DFT results

Task: estimate the r2SCAN+U result for Fe3O4 (P2/m).
Answer: unit-cell volume (7 atoms) 76.30 Å³

Q: What does PET-OMAD-S (machine-learned potential) give for ordered RuIn0.2Al0.8 (P4/mmm)?
A: The unit cell volume (10 atoms) is 137.7 Å³.

Task: estimate the PBE result for HfZrGe2O8 (I-4).
Answer: unit cell volume 256.8 Å³ and number of formula units Z 2

Q: What does PBE give for ordered Mg0.5Zn0.5Se (P6_3mc)?
A: The unit cell volume is 207.5 Å³ and the number of atoms in the cell is 8.